When cubic Al2RuLi (Fm-3m, no. 225) is calculated with PBEsol with the coupling to phonons, the Sommerfeld coefficient γ is 4.95 mJ/(mol K²).

We ran PBEsol with the coupling to phonons on cubic Tc3Ti (Fm-3m, no. 225) and found that its Sommerfeld coefficient γ is 13.17 mJ/(mol K²).

When cubic Zn7Ti (Fm-3m, no. 225) is calculated with PBEsol with the coupling to phonons, the Sommerfeld coefficient γ is 18.63 mJ/(mol K²).

When trigonal Th3C2N (P-3m1, no. 164) is calculated with PBEsol with the coupling to phonons, the Sommerfeld coefficient γ is 11.23 mJ/(mol K²).

When cubic PbIrTi6 (Pm-3, no. 200) is calculated with PBEsol with the coupling to phonons, the Sommerfeld coefficient γ is 28.50 mJ/(mol K²).

We ran PBEsol with the coupling to phonons on trigonal Al4Ca4Si4H3 (P3m1, no. 156) and found that its Sommerfeld coefficient γ is 5.04 mJ/(mol K²).

We ran PBEsol with the coupling to phonons on tetragonal Sn2Tc (I4/m, no. 87) and found that its Sommerfeld coefficient γ is 4.00 mJ/(mol K²).

When tetragonal Pt2Ge (I4/mmm, no. 139) is calculated with PBEsol with the coupling to phonons, the Sommerfeld coefficient γ is 2.45 mJ/(mol K²).